DFT results

compound, symmetry, system, method, remark, result
Rb5AuSb2, "R-3m, #166", -, r²SCAN+rVV10, -, energy spacing of the two uppermost valence bands 0.00 eV
K2AgSbS4, Pnn2, Si on Sb's site, r²SCAN+rVV10 with HSE06 band edges, further charges may be stable, full width at half maximum of the emission band at room temperature for electron capture at charge 0 0.40 eV
LaAuZn2Sn, "I4mm, #107", -, SevenNet-l3i5 (machine-learned potential), without LO-TO splitting, highest optical phonon frequency at Γ 166 cm⁻¹
C20H24N2O6, "P-1, #2", -, r²SCAN+rVV10, -, average volume per atom 8.5 A^3/atom
YAg2Ge2, I4/mmm, -, r²SCAN, -, EFG tensor eigenvalue Vzz for Y 2.22 ×10²¹ V/m²; EFG asymmetry parameter η at the Y site 0.00; EFG tensor eigenvalue Vzz for Ag -3.10 ×10²¹ V/m²; EFG asymmetry parameter η at the Ag site 0.00; EFG tensor eigenvalue Vzz for Ge 4.70 ×10²¹ V/m²; EFG asymmetry parameter η at the Ge site 0.00
C18H20CuN6O14, "P-1, #2", -, r²SCAN+rVV10 shifted to the HSE06 gap, -, energy at which direct absorption first reaches 1 per micrometre 3.32 eV; computed onset energy in excess of the band gap Eg 0.39 eV; energy at which direct absorption first reaches 10 per micrometre 3.46 eV; direct absorption coefficient at 589 nm 0.00 per μm; maximum theoretical PV efficiency for a 0.5-micrometer-thick absorber (direct absorption only) 2.5 %
CaLa2AlN, "P4/mmm, #123", -, r²SCAN+rVV10, -, (ρλ)_max (worst transport axis) 48.3 ×10⁻¹⁶ Ω m²
PuSe2, "P4/nmm, #129", +0.5% biaxial strain in the (001) plane, r²SCAN, -, density of states within about 0.2 eV of the Fermi energy 0.641 states/eV per atom; near-EF spin polarization 76.21 %; largest local magnetic moment (spin contribution) 5.013 μ_B; strain energy 0.457 meV/atom; direction-averaged in-plane stress σip (positive for tension) 0.799 GPa
Nb7Mo5, "Cmmm, #65", -, r²SCAN, -, width of the energy range where the principal components of Re ε differ in sign 0.00 eV; ⟨ε2^inter⟩ (800–2500 nm) 34
C4H7N8NaO3, "P-1, #2", holes, HSE06 with spin–orbit coupling, "The holes are so heavy that they may hop rather than move in bands, which the calculation assumes", absolute Seebeck coefficient S(T = 900 K) at doping level N = 1e+18 cm⁻³ 754 μV/K; absolute Seebeck coefficient S(T = 900 K) at doping level N = 1e+19 cm⁻³ 555 μV/K; absolute Seebeck coefficient S(T = 900 K) at doping level N = 1e+20 cm⁻³ 356 μV/K; absolute Seebeck coefficient S(T = 900 K) at doping level N = 1e+21 cm⁻³ 149 μV/K
K2FeP2O7, "P-42_1m, #113", -, r²SCAN+U and HSE06, -, elastic constant C11 106 GPa; elastic constant C12 50.5 GPa; elastic constant C13 28.8 GPa; elastic constant C33 60.1 GPa; elastic constant C44 20.9 GPa; elastic constant C66 31.8 GPa
Mg3RhCu2, "P4/mmm, #123", -, PET-OMAD-S (machine-learned potential), -, lowest optical phonon frequency at Γ (imaginary shown as negative) 106.7 cm⁻¹
Sr3ScIrO6, R-3c, -, r²SCAN, -, static dielectric constant ε0 13.4
Rb3TeSe, "P-6, #174", -, r²SCAN+rVV10, -, E_hull 2 meV/atom; cohesion energy 2.72 eV atom⁻¹; D_calc 3.72 g cm⁻³; formation energy with SOC -1.177 eV atom⁻¹
LaGaN2, "Pna2_1, #33", -, r²SCAN, -, bulk elastic modulus 126 GPa
orthorhombic BiVO4, -, point defect v_Bi, HSE06, further charges may be stable, (3+/2+) triple donor level above the valence band 0.69 eV; (3+/2+) triple donor level below the conduction band 3.05 eV; (2+/1+) double donor level above the valence band 0.87 eV; (2+/1+) double donor level below the conduction band 2.87 eV; (1+/3-) transition level above the valence band 1.12 eV; (1+/3-) transition level below the conduction band 2.61 eV
La2PdCu3, "Pmm2, #25", -, PBEsol, without LO-TO splitting, highest optical phonon frequency at Γ 204 cm⁻¹
BaCdO2, "Pnma, #62", -, "full matrix elements in PBEsol, on HSE06's bands", -, μe from full e–ph matrix elements 130 cm²/Vs
Na2Cu2ThSe4, C2/m, -, r²SCAN, -, effective mass of electrons 0.79 m₀
Mn2TaAl, "Fm-3m, #225", -, r²SCAN, -, shortest Mn–Al distance 2.66 Å; shortest Mn–Ta distance 2.66 Å
YZrTe4, P2/m, -, r²SCAN+rVV10, -, interband part of Im ε(ω) at a photon energy of 0.5 eV 22; interband part of Im ε(ω) at a photon energy of 0.75 eV 8.5; interband part of Im ε(ω) at a photon energy of 1 eV 4.3; interband part of Im ε(ω) at a photon energy of 1.25 eV 5.5; interband part of Im ε(ω) at a photon energy of 1.5 eV 8.5; interband part of Im ε(ω) at a photon energy of 2 eV 12
TbPdAl, P-62m, -, r²SCAN, 4f moments left out, magnetic moment 0.00 Bohr magnetons per atom
BaCuBi, P63/mmc, -, r²SCAN with spin–orbit coupling, "The undoped crystal's own electrons and holes change the coefficient by 10 μV/K or more up to 10²⁰ per cm³ at 300 K, up to 10²⁰ at 600 K and up to 10²⁰ at 900 K, and the second set's often at heavier doping and lower temperature too. Those values, of which some even have their sign reversed, hang on the overlap, and on giving electrons and holes the same relaxation time. r2SCAN can close a real gap", Seebeck coefficient at zero doping and T = 300 K -21 μV/K; Seebeck coefficient at zero doping and T = 600 K -22 μV/K; Seebeck coefficient at zero doping and T = 900 K -18 μV/K
InGa2As3, "Cc, #9", -, r²SCAN+rVV10 shifted to the HSE06 gap, -, computed onset energy in excess of the band gap Eg 0.07 eV; energy at which direct absorption first reaches 10 per micrometre 2.40 eV; direct absorption coefficient at 589 nm 6.3 per μm; maximum theoretical PV efficiency for a 0.5-micrometer-thick absorber (direct absorption only) 28.8 %
AgCoRhF6, "P312, #149", -, r²SCAN+U, -, shortest Rh–F distance 1.99 Å; shortest Co–F distance 2.05 Å; shortest Ag–F distance 2.43 Å
PdPt6Sn, "P4/mmm, #123", -, r²SCAN, -, DOS at EF 1.03 per eV per atom
VNb2Rh3, "P4/mmm, #123", -, r²SCAN, -, computed band gap 0.00 eV
ordered Cd0.5Zn0.5Se, "P3m1, #156", -3.6% biaxial strain in the (0001) plane, PET-OMat-S+D3(BJ) (machine-learned potential), -, lowest optical phonon frequency at Γ (imaginary shown as negative) 35.13 cm⁻¹
Nb2H, "C222, #21", -, PET-OMAD-S (machine-learned potential), -, lowest optical phonon frequency at Γ (imaginary shown as negative) -52.23 cm⁻¹
Bi2SeS2(011) surface, "Immm, #71", "S termination above Bi, from the bulk band edges", r²SCAN+rVV10, -, CBM depth below vacuum 4.47 eV
K2CrP2S7, "C2/m, #12", -, r²SCAN+rVV10, -, Cr NQCC (absolute value) 11.1 MHz; highest NQR transition frequency for Cr 5.57 MHz
YAgHfS4, "Imma, #74", -, HSE06, -, computed direct band gap 1.66 eV; computed energy gap including spin-orbit interaction 1.66 eV; computed smallest same-k valence-to-conduction gap with SOC 1.66 eV